Calculated properties

A 2D form of ThOPo (space group #129) (1-layer-thick film) was studied in r2SCAN+D3(BJ), where its cleavage energy E$_{cl}$ equals 0.40 J/m².
A sheet of Zr2S3Se (space group C2/m) (1 layer) was studied in PET-OMat-S+D3(BJ) (machine-learned potential), where its cleavage energy E$_{cl}$ equals 0.37 J/m².
A 2D form of Sc$_{2}$PTe$_{2}$ (space group #166) (number of layers: 2) was studied in r2SCAN+D3(BJ), where its cleavage energy E$_{cl}$ equals 0.42 J/m².
A 2D form of In$_{2}$Ga$_{2}$Se$_{3}$Te (space group #6) (number of layers: 2) was studied in rVV10, where its cleavage energy E$_{cl}$ equals 0.34 J/m².
Within HSE06+D3, a 2D form of SnGeS$_{2}$Se$_{2}$ (space group #8) (1-layer-thick film) is found to have a cleavage energy E$_{cl}$ of 0.22 J/m².
A 2D form of Hf$_{2}$SnS$_{6}$ (space group #162) (number of layers: 2) was studied in r2SCAN+D3(BJ), where its cleavage energy E$_{cl}$ equals 0.32 J/m².
A 2D form of AgSbGa$_{2}$S$_{5}$ (space group #156) (1-layer-thick film) was studied in PET-OMat-S+D3(BJ) (machine-learned potential), where its cleavage energy E$_{cl}$ equals 0.30 J/m².
An isolated sheet of rhombohedral Ag2RhCl6 (space group R-3, no. 148) (1 layer) was studied in LDA, where its cleavage energy E$_{cl}$ equals 0.28 J/m².
A 2D form of BiSbSeTe$_{2}$ (space group #166) (1-layer-thick film) was studied in rVV10, where its cleavage energy E$_{cl}$ equals 0.43 J/m².
Within vdW-DF2, a 2D form of InGaSSe$_{2}$ (space group #160) (number of layers: 2) is found to have a cleavage energy E$_{cl}$ of 0.27 J/m².
Within r2SCAN+D3(BJ), a 2D form of TeS$_{2}$ (space group #5) (number of layers: 4) is found to have a cleavage energy E$_{cl}$ of 0.31 J/m².
Within r2SCAN+D3(BJ)-ATM, a 2D form of ZrSSe (space group #31) (number of layers: 2) is found to have a cleavage energy E$_{cl}$ of 0.26 J/m².
Within rev-vdW-DF2, a 2D form of HfPtSe$_{3}$Te (space group #12) (1-layer-thick film) is found to have a cleavage energy E$_{cl}$ of 0.33 J/m².
Within rVV10, a sheet of BiSb5Se6Te3 (space group Cm) (1 layer) is found to have a cleavage energy E$_{cl}$ of 0.43 J/m².
A sheet of H3CdSI3 (space group P1) (1 layer) was studied in PET-OMAD-S+D3(BJ) (machine-learned potential), where its cleavage energy E$_{cl}$ equals 0.22 J/m².
A 2D form of CoSeS (space group #156) (number of layers: 3) was studied in LDA, where its cleavage energy E$_{cl}$ equals 0.68 J/m².